Calculated properties

[DFT-r2SCAN] Ba2CuZn2 in C2/m, no. 12: elastic constant (C44) = 10.0 GPa, elastic constant (C55) = 9.3 GPa, elastic constant (C66) = 5.5 GPa, elastic constant (C15) = -2.1 GPa, elastic constant (C25) = -1.1 GPa, elastic constant (C35) = -3.0 GPa
[DFT-r2SCAN] BaSnO3 in P2_1/c, no. 14: elastic constant (C44) = 48.8 GPa, elastic constant (C55) = 69.1 GPa, elastic constant (C66) = 59.7 GPa, elastic constant (C15) = -4.2 GPa, elastic constant (C25) = -19.9 GPa, elastic constant (C35) = 1.7 GPa
[r2SCAN+U] Cu2Fe2Ge4O13 in P2_1/m, no. 11: elastic constant (C44) = 40.8 GPa, elastic constant (C55) = 51.0 GPa, elastic constant (C66) = 41.9 GPa, elastic constant (C15) = 9.2 GPa, elastic constant (C25) = 10.0 GPa, elastic constant (C35) = 10.7 GPa
[DFT-r2SCAN] MoFeAl in I4mm: elastic constant (C11) = 290 GPa, elastic constant (C12) = 84.3 GPa, elastic constant (C13) = 143 GPa, elastic constant (C33) = 235 GPa, elastic constant (C44) = 153 GPa, elastic constant (C66) = 117 GPa
[r2SCAN+rVV10 and r2SCAN] ordered WSe0.5S1.5 in P-6m2, no. 187: elastic constant (C11) = 243 GPa, elastic constant (C12) = 54.6 GPa, elastic constant (C13) = 10.3 GPa, elastic constant (C33) = 49.0 GPa, elastic constant (C44) = 16.0 GPa
[DFT-r2SCAN] Ca2SnS4 in Pbam, no. 55: elastic constant (C44) = 40.6 GPa, elastic constant (C55) = 34.5 GPa, elastic constant (C66) = 33.1 GPa
[DFT-r2SCAN] La4Mg3Ag in P4/mmm: elastic constant (C11) = 54.6 GPa, elastic constant (C12) = 32.6 GPa, elastic constant (C13) = 31.5 GPa, elastic constant (C33) = 44.6 GPa, elastic constant (C44) = 29.3 GPa, elastic constant (C66) = 36.1 GPa
[DFT-r2SCAN] Cu2ZnSiS4 in Pmn21: elastic constant (C44) = 33.2 GPa, elastic constant (C55) = 33.0 GPa, elastic constant (C66) = 36.0 GPa
[DFT-r2SCAN] La3ZrIn12 in P4/mmm: elastic constant (C11) = 97.7 GPa, elastic constant (C12) = 41.0 GPa, elastic constant (C13) = 40.8 GPa, elastic constant (C33) = 94.7 GPa, elastic constant (C44) = 30.8 GPa, elastic constant (C66) = 29.6 GPa
[r2SCAN+rVV10] YCuTe2 in P3m1, no. 156: elastic constant (C11) = 100 GPa, elastic constant (C12) = 39.1 GPa, elastic constant (C13) = 35.0 GPa, elastic constant (C33) = 96.4 GPa, elastic constant (C44) = 23.6 GPa, elastic constant (C14) = 8.4 GPa
[DFT-r2SCAN] MnRh6Sn in P4/mmm, no. 123: elastic constant (C11) = 307 GPa, elastic constant (C12) = 176 GPa, elastic constant (C13) = 184 GPa, elastic constant (C33) = 305 GPa, elastic constant (C44) = 129 GPa, elastic constant (C66) = 130 GPa
[DFT-r2SCAN] kyawthuite (BiSbO4) in C2/c: elastic constant (C44) = 62.1 GPa, elastic constant (C55) = 69.9 GPa, elastic constant (C66) = 62.9 GPa, elastic constant (C15) = -16.4 GPa, elastic constant (C25) = -10.9 GPa, elastic constant (C35) = -33.0 GPa
[DFT-r2SCAN] orthorhombic CaGe2O5: elastic constant (C11) = 218 GPa, elastic constant (C12) = 108 GPa, elastic constant (C13) = 89.4 GPa, elastic constant (C22) = 354 GPa, elastic constant (C23) = 116 GPa, elastic constant (C33) = 348 GPa
[r2SCAN+rVV10] C20H17N3O3 in P1: elastic constant (C45) = 1.6 GPa, elastic constant (C46) = -1.9 GPa, elastic constant (C56) = -3.2 GPa
[DFT-r2SCAN] La2NiPdSi4 in Amm2, no. 38: elastic constant (C11) = 195 GPa, elastic constant (C12) = 64.7 GPa, elastic constant (C13) = 85.3 GPa, elastic constant (C22) = 171 GPa, elastic constant (C23) = 82.6 GPa, elastic constant (C33) = 187 GPa
[DFT-r2SCAN] AuIn2 in P2_1/m, no. 11 (remark: elastically unstable): elastic constant (C46) = 1.3 GPa